PtRh4Ni3 [Pmm2] was studied in DFT-r2SCAN, where its conventional cell volume (8 atoms) equals 103.9 Å³.

Within r²SCANh, tetragonal InGa₁₁Al₄P₁₆ [I4̄2m, #121] is found to have a conventional cell volume of 1315 Å³ and a number of atoms in the cell of 64.

Mg12Zn3TcTe16 [I-43m] was studied in DFT-r2SCAN, where its conventional cell volume (64 atoms) equals 2099 Å³.

Within DFT-r2SCAN, tetragonal Zr₃Se₂ [I4/mmm, #139] is found to have a conventional cell volume (10 atoms) of 223.7 Å³.

Within DFT-PBEsol, tetragonal Zn₃S₂Te [I4̄m2, #119] is found to have a conventional cell volume of 262.4 Å³ and a number of atoms in the cell of 12.

tetragonal CuAgTlAlS₄ [I4̄, #82] was studied in PET-OMat-S (machine-learned potential), where its conventional cell volume (16 atoms) equals 355.9 Å³.

Within DFT-r2SCAN, monoclinic AgGaSO₅ [C2/c, #15] is found to have a conventional cell volume (32 atoms) of 373.1 Å³.

triclinic Mg₂AgGaTe₃Se [P1, #1] was studied in PET-OMat-S (machine-learned potential), where its conventional cell volume equals 250.3 Å³ and its number of formula units Z equals 1.

Within r²SCAN+rVV10, Mg2(CH2O2N)(BO3) [Ama2] is found to have a conventional cell volume of 629.8 Å³ and a number of atoms in the cell of 48.

α-AlO(OH) was studied in revPBE+D3, where its conventional cell volume equals 117.9 Å³ and its number of atoms in the cell equals 16.

monoclinic Pt₃PdSe₈ [C2/m, #12] was studied in rev-vdW-DF2, where its conventional cell volume (24 atoms) equals 540.9 Å³ and its volume per atom equals 22.54 Å³.

monoclinic RbAgZnS₂ [C2/c, #15] was studied in DFT-PBEsol, where its conventional cell volume (Z = 4) equals 462.9 Å³.

Within DFT-r2SCAN, orthorhombic Sr₂SnWO₆ [Cmc2₁, #36] is found to have a conventional cell volume of 736.0 Å³ and a number of formula units Z of 4.

Within DFT (LDA), MoSe3 [Imma] is found to have a conventional cell volume of 354.7 Å³ and a number of atoms in the cell of 16.

Within PET-OMAD-S (machine-learned potential), tetragonal TiMoGe [P4/nmm, #129] is found to have a conventional cell volume of 90.55 Å³ and a number of atoms in the cell of 6.

orthorhombic MoRuNi₂ [Pmmm, #47] was studied in MACE-MPA-0 (machine-learned potential), where its conventional cell volume (Z = 1) equals 51.66 Å³.

CaCAs2 [R-3m] was studied in DFT (LDA), where its conventional cell volume (hexagonal axes) equals 337.4 Å³ and its number of formula units Z equals 3.

Dy4NiAl [F-43m] was studied in DFT-r2SCAN, where its conventional cell volume equals 2353 Å³ and its number of atoms in the cell equals 96.

Within DFT-r2SCAN, Ti2NbSn [Ama2] is found to have a conventional cell volume of 292.2 Å³, a number of atoms in the cell of 16 and a volume per atom of 18.26 Å³.

monoclinic C₇H₈N₂O₂ [Cc, #9] was studied in r²SCAN+D3(BJ), where its conventional cell volume (76 atoms) equals 670.7 Å³.

Cs2Hg3Te2Se2 [Iba2] was studied in DFT-PBE, where its conventional cell volume equals 1373 Å³ and its number of formula units Z equals 4.

Within r²SCAN+rVV10, trigonal Na₈Hf(SO₄)₆ [P3̄, #147] is found to have a conventional cell volume of 539.4 Å³ and a number of formula units Z of 1.

rhombohedral Pt [R3̄m, #166] was studied in DFT-PBEsol, where its conventional cell volume (hexagonal axes) equals 135.8 Å³ and its number of atoms in the cell equals 9.

Within PBEsol+U, Ag3AuCl4 [P-43m] is found to have a conventional cell volume (8 atoms) of 203.3 Å³.